Calculated properties

Within r2SCAN+rVV10, the (11-20) surface of K6MnS4 (P63mc) (ending in K over KS) is found to have a change in distance of the outermost K atoms from the slab midplane on relaxation of -0.05 angstrom.
Within DFT-r2SCAN, the (102) surface of ZnPt(CN)4 (P42/mcm) (ending in N (out of CN) over C (out of CN) and CN) is found to have a change in distance of the outermost N atoms from the slab midplane on relaxation of -1.86 angstrom.
A (100)-oriented surface of tetragonal Co4Ga3Ge (#123) (a half layer of Co termination above Ga3Ge) was studied in DFT-r2SCAN, where its change in distance of the outermost Co atoms from the slab midplane on relaxation equals -0.21 angstrom.
Within r2SCAN+U, a (112)-oriented surface of orthorhombic CoCrO4 (#63) (O termination above O, O and CrO) is found to have a change in distance of the outermost O atoms from the slab midplane on relaxation of 0.36 angstrom.
Within DFT-r2SCAN, a (001)-oriented surface of tetragonal PtS (a half layer of Pt termination above S) is found to have a change in distance of the outermost Pt atoms from the slab midplane on relaxation of -1.80 angstrom.
Within DFT-r2SCAN, a (110)-oriented surface of wurtz-stannite AgCd2GaS4 (Ag termination above S) is found to have a change in distance of the outermost Ag atoms from the slab midplane on relaxation of -0.57 angstrom.
A (211)-oriented surface of tetragonal Co2B (#140) (B termination above Co) was studied in DFT-r2SCAN, where its change in distance of the outermost B atoms from the slab midplane on relaxation equals -0.16 angstrom.
Within r2SCAN+U, a (110)-oriented surface of tetragonal Ti2VO6 (#136) (3 O termination above Ti4V2O6) is found to have a change in distance of the outermost O atoms from the slab midplane on relaxation of -0.03 angstrom.